DFT results

Calculations on Ti2O2Te (P4_2/nmc) with r²SCAN+U yield a unit-cell volume of 170.3 Å³ and a number of formula units Z of 2. With PBEsol, we obtain for LuBiC3N6 (R3) a unit cell volume (hexagonal axes, 33 atoms) of 537.9 Å³. With HSE06, we obtain for ScPtP (F-43m) a cell volume (Z = 4) of 215.5 Å³. With MACE-MPA-0 (machine-learned potential), we obtain for GaAlO3 (R-3) a unit cell volume (hexagonal axes) of 280.2 Å³ and a number of formula units Z of 6.